Calculated properties

| Formula | Space group | Theory | Result |
|---|---|---|---|
| copper indium fluoride CuInF5 | C2/c | r2SCAN meta-GGA | average on-site force constant of Cu 243 N/m; average on-site force constant of In 306 N/m; average on-site force constant of F 124 N/m |
| weberite-type Sm3TaO7 | C2221 | r2SCAN meta-GGA | average on-site force constant of Sm 216 N/m; average on-site force constant of Ta 479 N/m; average on-site force constant of O 190 N/m |